| Compound | Symmetry | System | Theory | Remark | Result |
|---|---|---|---|---|---|
| FeYO4 | I41/amd | - | r2SCAN+U | - | mean spins with what they induce (Fe) 3 μB |
| Ca2P2Se6 | P21/c | absolute temperature 300 K | r2SCAN | - | lattice thermal conductivity within one 100 nm grain (a) 0.76 W/(m K); lattice thermal conductivity within one 100 nm grain (b) 0.81 W/(m K); lattice thermal conductivity within one 100 nm grain (c) 0.74 W/(m K) |
| monoclinic LaTaO4 | P21/c | Ta on La's site | r2SCAN with HSE06 band edges | further charges may be stable | transition level above valence band (+2/+1) 4.29 eV; transition level below conduction band (+2/+1) 0.73 eV |
| Cu2SrO3 | Cmmm | absolute temperature 300 K | r2SCAN | - | cubic forces at classical thermal displacements percent of harmonic 20; four phonon percent of heat carrying phonons scattering 6; tunnelling percent of conductivity 4 |